crystal; symmetry; system; functional; remark; energy relative to the unstrained cell [meV/atom]; mean in-plane stress, positive in tension [GPa]
Ga5PAs4; I-4m2; -0.8% biaxial strain in the (001) plane; TM; doubtful: the cell may not be fully relaxed; -0.872; -0.943
MoCo3Si4; R3; +1% biaxial strain in the (0001) plane, other dimensions held; GFN1-xTB (tight binding); -; 2.801; 2.950